Calculated properties

At the r2SCAN+U level, the NiO5Ti2(1 0 0) surface in Cmcm, no. 63 (top layer NiO5Ti2, then NiO5Ti2) shows a tensile surface stress averaged over directions of 1.8 N/m.
According to r²SCAN, the (101) surface of Ti2VPd in P4/mmm (ending in half a plane of V over Ti) has a tensile surface stress averaged over directions of 1.5 N/m.
According to r²SCAN, the (211) surface of HfNi4P2 in P42/mnm (ending in Ni over NiP) has a tensile surface stress averaged over directions of 1.7 N/m.
At the r²SCAN level, the SiTa3(0 0 1) surface in P42/n, no. 86 (top layer Ta, then Ta and TaSi) shows a tensile surface stress averaged over directions of 1.9 N/m.
At the r2SCAN+rVV10 level, the SbTb(1 1 0) surface in Fm-3m, no. 225 (top layer a half-occupied layer of SbTb, then SbTb) shows a tensile surface stress averaged over directions of 0.6 N/m.
According to r²SCAN, the MgN2Ti(1 0 1) surface in I41/amd, no. 141 (top layer MgN, then TiN) has a tensile surface stress averaged over directions of 0.0 N/m.
At the r2SCAN+rVV10 level, the BeCdTe2(1 1 0) surface in Pmc21, no. 26 (top layer CdBeTe, then Te) shows a tensile surface stress averaged over directions of 0.3 N/m.
According to r2SCAN+U, the CCoO3(10-14) surface in R-3c, no. 167 (top layer O, then CoCO) has a tensile surface stress averaged over directions of 1.7 N/m.
At the r²SCAN level, the PSe5Zr4(1 0 0) surface in C2/m, no. 12 (top layer 2 Se, then Zr) shows a tensile surface stress averaged over directions of 0.3 N/m.
At the r²SCAN level, the (10-11) surface of D019 Fe3Ga in P63/mmc (ending in 2 Fe over FeGa) shows a tensile surface stress averaged over directions of 0.7 N/m.
At the r²SCAN level, the InNi2Sc2(1 0 0) surface in P4/mbm, no. 127 (top layer Sc, then Ni) shows a tensile surface stress averaged over directions of 0.6 N/m.
At the r²SCAN level, the CoSnY(0 0 1) surface in Pnma, no. 62 (top layer Y, then Sn) shows a tensile surface stress averaged over directions of 0.8 N/m.